DFT results

Q: What does r2SCAN give for Sc5Sn2Si2 (space group Cmce)?
A: The energy above the convex hull is 21 meV atom⁻¹, the cohesive energy (E_coh) is 4.78 eV atom⁻¹, the density of states at the Fermi level is 0.35 per eV per atom, the unrenormalised electronic heat capacity coefficient is 7.56 mJ/(mol K²), the density is 4.46 g cm⁻³ and the formation energy per atom including spin-orbit coupling is -0.782 eV atom⁻¹.

Q: What does r2SCAN give for BaSr12 (space group I4/m)?
A: The energy above the convex hull is 10 meV atom⁻¹, the cohesive energy (E_coh) is 1.81 eV atom⁻¹, the density of states at the Fermi level is 0.75 per eV per atom, the unrenormalised electronic heat capacity coefficient is 23.0 mJ/(mol K²) and the density is 2.61 g cm⁻³.

Task: estimate the r2SCAN result for CoCuSn₆ (space group R3̄).
Answer: energy above the convex hull 196 meV atom⁻¹, cohesive energy (E_coh) 3.33 eV atom⁻¹, density of states at the Fermi level 0.53 per eV per atom, unrenormalised electronic heat capacity coefficient 10.08 mJ/(mol K²), density 7.51 g cm⁻³ and formation energy per atom including spin-orbit coupling 0.199 eV atom⁻¹

Q: What does r2SCAN give for SrPd₄Ge₁₂ (space group Im3̄)?
A: The energy above the convex hull is 108 meV atom⁻¹, the cohesive energy (E_coh) is 4.01 eV atom⁻¹, the density of states at the Fermi level is 0.46 per eV per atom, the unrenormalised electronic heat capacity coefficient is 18.4 mJ/(mol K²) and the density is 7.03 g cm⁻³.

Task: estimate the r2SCAN result for YCo3 (space group R-3m).
Answer: energy above the convex hull 53 meV atom⁻¹, cohesive energy (E_coh) 4.65 eV atom⁻¹, density of states at the Fermi level 0.61 per eV per atom, unrenormalised electronic heat capacity coefficient 5.80 mJ/(mol K²) and density 6.61 g cm⁻³

Task: estimate the r2SCAN result for NiRh4Zn2Ge (space group P4/mmm).
Answer: energy above the convex hull 34 meV atom⁻¹, cohesive energy (E_coh) 4.55 eV atom⁻¹, density of states at the Fermi level 0.28 per eV per atom, unrenormalised electronic heat capacity coefficient 5.28 mJ/(mol K²) and density 10.65 g cm⁻³

Q: What does r2SCAN give for Y₂Au₃Al₄Sn (space group P4̄m2)?
A: The energy above the convex hull is 66 meV atom⁻¹, the cohesive energy (E_coh) is 4.29 eV atom⁻¹, the density of states at the Fermi level is 0.30 per eV per atom, the unrenormalised electronic heat capacity coefficient is 7.0 mJ/(mol K²), the density is 8.22 g cm⁻³ and the formation energy per atom including spin-orbit coupling is -0.705 eV atom⁻¹.

Q: What does r2SCAN give for Sc₂Ni₂Zn₃ (space group C2/m)?
A: The energy above the convex hull is 74 meV atom⁻¹, the cohesive energy (E_coh) is 3.48 eV atom⁻¹, the density of states at the Fermi level is 0.52 per eV per atom, the unrenormalised electronic heat capacity coefficient is 8.68 mJ/(mol K²) and the density is 6.27 g cm⁻³.

Task: estimate the r2SCAN result for Ti₅Sn₃O (space group P6₃/mcm).
Answer: energy above the convex hull 13 meV atom⁻¹, cohesive energy (E_coh) 4.93 eV atom⁻¹, density of states at the Fermi level 0.61 per eV per atom, unrenormalised electronic heat capacity coefficient 12.96 mJ/(mol K²), density 6.78 g cm⁻³ and formation energy per atom including spin-orbit coupling -0.921 eV atom⁻¹

Q: What does r2SCAN give for Sr₁₂RhPd₆ (space group R3̄)?
A: The energy above the convex hull is 84 meV atom⁻¹, the cohesive energy (E_coh) is 3.09 eV atom⁻¹, the density of states at the Fermi level is 0.53 per eV per atom, the unrenormalised electronic heat capacity coefficient is 23.8 mJ/(mol K²) and the density is 4.43 g cm⁻³.

Q: What does r2SCAN give for CaRuRh2Ga4 (space group R-3m)?
A: The energy above the convex hull is 46 meV atom⁻¹, the cohesive energy (E_coh) is 4.43 eV atom⁻¹, the density of states at the Fermi level is 0.27 per eV per atom, the unrenormalised electronic heat capacity coefficient is 5.20 mJ/(mol K²) and the density is 7.73 g cm⁻³.

Q: What does r2SCAN give for TiCu₄ZnIn₂ (space group P4/mmm)?
A: The energy above the convex hull is 72 meV atom⁻¹, the cohesive energy (E_coh) is 3.38 eV atom⁻¹, the density of states at the Fermi level is 0.30 per eV per atom, the unrenormalised electronic heat capacity coefficient is 5.60 mJ/(mol K²) and the density is 8.35 g cm⁻³.

Task: estimate the r2SCAN+rVV10 result for CaLaSe₂ (space group P4/mmm).
Answer: energy above the convex hull 49 meV atom⁻¹, cohesive energy (E_coh) 5.22 eV atom⁻¹, density of states at the Fermi level 0.34 per eV per atom, unrenormalised electronic heat capacity coefficient 3.24 mJ/(mol K²) and density 5.16 g cm⁻³

Q: What does r2SCAN give for Ca₂AuAs₂ (space group C2/m)?
A: The energy above the convex hull is 96 meV atom⁻¹, the cohesive energy (E_coh) is 3.68 eV atom⁻¹, the density of states at the Fermi level is 0.05 per eV per atom, the unrenormalised electronic heat capacity coefficient is 0.55 mJ/(mol K²), the density is 5.99 g cm⁻³ and the formation energy per atom including spin-orbit coupling is -1.022 eV atom⁻¹.

Q: What does r2SCAN give for Zr₃Co₈Al (space group P3m1)?
A: The energy above the convex hull is 76 meV atom⁻¹, the cohesive energy (E_coh) is 5.11 eV atom⁻¹, the density of states at the Fermi level is 0.78 per eV per atom, the unrenormalised electronic heat capacity coefficient is 22.0 mJ/(mol K²) and the density is 7.89 g cm⁻³.

Q: What does r2SCAN give for La₄PtGa₃ (space group Pmm2)?
A: The energy above the convex hull is 39 meV atom⁻¹, the cohesive energy (E_coh) is 4.54 eV atom⁻¹, the density of states at the Fermi level is 0.84 per eV per atom, the unrenormalised electronic heat capacity coefficient is 15.84 mJ/(mol K²), the density is 7.33 g cm⁻³ and the formation energy per atom including spin-orbit coupling is -0.794 eV atom⁻¹.

Task: estimate the r2SCAN result for Sr2Ru2Si2B (space group C2/m).
Answer: energy above the convex hull 56 meV atom⁻¹, cohesive energy (E_coh) 5.12 eV atom⁻¹, density of states at the Fermi level 0.41 per eV per atom, unrenormalised electronic heat capacity coefficient 6.72 mJ/(mol K²) and density 5.16 g cm⁻³

Q: What does r2SCAN give for Ru2NbSn (space group I4/mmm)?
A: The energy above the convex hull is 21 meV atom⁻¹, the cohesive energy (E_coh) is 5.89 eV atom⁻¹, the density of states at the Fermi level is 0.42 per eV per atom, the unrenormalised electronic heat capacity coefficient is 3.96 mJ/(mol K²), the density is 10.71 g cm⁻³ and the formation energy per atom including spin-orbit coupling is -0.312 eV atom⁻¹.

Task: estimate the r2SCAN result for Sr₂CuSi₃ (space group Fmmm).
Answer: energy above the convex hull 0.0 meV atom⁻¹, cohesive energy (E_coh) 4.13 eV atom⁻¹, density of states at the Fermi level 0.13 per eV per atom, unrenormalised electronic heat capacity coefficient 1.80 mJ/(mol K²) and density 3.96 g cm⁻³

Q: What does r2SCAN give for SrRhPdAl₅ (space group Imm2)?
A: The energy above the convex hull is 21 meV atom⁻¹, the cohesive energy (E_coh) is 4.35 eV atom⁻¹, the density of states at the Fermi level is 0.40 per eV per atom, the unrenormalised electronic heat capacity coefficient is 7.60 mJ/(mol K²) and the density is 4.77 g cm⁻³.

Q: What does r2SCAN give for La₃Si₄ (space group Immm)?
A: The energy above the convex hull is 0.0 meV atom⁻¹, the cohesive energy (E_coh) is 5.13 eV atom⁻¹, the density of states at the Fermi level is 0.53 per eV per atom, the unrenormalised electronic heat capacity coefficient is 8.82 mJ/(mol K²) and the density is 5.23 g cm⁻³.

Q: What does r2SCAN give for PuAl4 (space group Imma)?
A: The energy above the convex hull is 2 meV atom⁻¹, the cohesive energy (E_coh) is 3.84 eV atom⁻¹, the density of states at the Fermi level is 0.67 per eV per atom, the unrenormalised electronic heat capacity coefficient is 7.85 mJ/(mol K²), the density is 6.22 g cm⁻³ and the formation energy per atom including spin-orbit coupling is -0.326 eV atom⁻¹.
Experimentally, it has a density of 6.02 g/cm³ (UAl4 type, X-ray) and a formation enthalpy of -0.3752 eV/atom.

Q: What does r2SCAN give for Mg₂SbS (space group R3̄m)?
A: The energy above the convex hull is 115 meV atom⁻¹, the cohesive energy (E_coh) is 3.17 eV atom⁻¹, the density of states at the Fermi level is 0.24 per eV per atom, the unrenormalised electronic heat capacity coefficient is 2.20 mJ/(mol K²), the density is 3.96 g cm⁻³ and the formation energy per atom including spin-orbit coupling is -0.940 eV atom⁻¹.

Q: What does r2SCAN+rVV10 give for BaCaNi₂Si₂ (space group P4mm)?
A: The energy above the convex hull is 60 meV atom⁻¹, the cohesive energy (E_coh) is 4.50 eV atom⁻¹, the density of states at the Fermi level is 0.59 per eV per atom, the unrenormalised electronic heat capacity coefficient is 8.34 mJ/(mol K²) and the density is 4.28 g cm⁻³.

Task: estimate the r2SCAN result for MnZn6 (space group R-3m).
Answer: energy above the convex hull 12 meV atom⁻¹, cohesive energy (E_coh) 1.77 eV atom⁻¹, density of states at the Fermi level 0.26 per eV per atom, unrenormalised electronic heat capacity coefficient 4.34 mJ/(mol K²) and density 7.14 g cm⁻³

Q: What does r2SCAN give for Ca₄Ir₆O₁₉ (space group I23)?
A: The energy above the convex hull is 36 meV atom⁻¹, the cohesive energy (E_coh) is 5.15 eV atom⁻¹, the density of states at the Fermi level is 0.19 per eV per atom, the unrenormalised electronic heat capacity coefficient is 13.1 mJ/(mol K²), the density is 7.19 g cm⁻³ and the formation energy per atom including spin-orbit coupling is -1.548 eV atom⁻¹.

Q: What does r2SCAN give for ordered Ba₀.₅Sr₀.₅Si (space group Amm2)?
A: The energy above the convex hull is 12 meV atom⁻¹, the cohesive energy (E_coh) is 3.82 eV atom⁻¹, the density of states at the Fermi level is 0.27 per eV per atom, the unrenormalised electronic heat capacity coefficient is 1.28 mJ/(mol K²) and the density is 3.91 g cm⁻³.

Q: What does r2SCAN give for Y₄Pd₁₂P (space group Im3̄m)?
A: The energy above the convex hull is 0.0 meV atom⁻¹, the cohesive energy (E_coh) is 4.99 eV atom⁻¹, the density of states at the Fermi level is 0.20 per eV per atom, the unrenormalised electronic heat capacity coefficient is 8.0 mJ/(mol K²) and the density is 9.47 g cm⁻³.

Task: estimate the r2SCAN result for Ni₄CuIn (space group F4̄3m).
Answer: energy above the convex hull 124 meV atom⁻¹, cohesive energy (E_coh) 4.10 eV atom⁻¹, density of states at the Fermi level 0.86 per eV per atom, unrenormalised electronic heat capacity coefficient 12.18 mJ/(mol K²) and density 9.21 g cm⁻³

Task: estimate the r2SCAN result for Pt₂Sb (space group Aea2).
Answer: energy above the convex hull 5 meV atom⁻¹, cohesive energy (E_coh) 4.97 eV atom⁻¹, density of states at the Fermi level 0.47 per eV per atom, unrenormalised electronic heat capacity coefficient 3.36 mJ/(mol K²), density 15.02 g cm⁻³ and formation energy per atom including spin-orbit coupling -0.291 eV atom⁻¹

Task: estimate the r2SCAN result for YRuGeSi (space group P2₁/m).
Answer: energy above the convex hull 0.0 meV atom⁻¹, cohesive energy (E_coh) 5.62 eV atom⁻¹, density of states at the Fermi level 0.33 per eV per atom, unrenormalised electronic heat capacity coefficient 3.12 mJ/(mol K²) and density 6.61 g cm⁻³

Q: What does r2SCAN give for BaMg5Pt2 (space group Immm)?
A: The energy above the convex hull is 8 meV atom⁻¹, the cohesive energy (E_coh) is 3.35 eV atom⁻¹, the density of states at the Fermi level is 0.56 per eV per atom, the unrenormalised electronic heat capacity coefficient is 10.48 mJ/(mol K²), the density is 5.72 g cm⁻³ and the formation energy per atom including spin-orbit coupling is -0.593 eV atom⁻¹.